First-principles data

crystal; symmetry; system; method; result
alpha-V2O5; -; 2D sheet, 1-layer slab; PBE+D3(BJ); cleaving energy 0.41 J/m²
CsICl2; R-3m; -; DFT-HSE06; calculated energy gap 3.20 eV
BaPdBi; P63/mmc; -; DFT-r2SCAN; "root mean square Fermi velocity 4.50 10⁵ m/s; intermediate plasma frequency ωp normalized to the smallest ωp 5.0"
TlBa2Br3F2; I4/mmm; -; r²SCAN+rVV10; "ρ_calc 5.40 g/cm3; energy above the convex hull of competing phases 64 meV atom⁻¹; E_coh 4.41 eV per atom"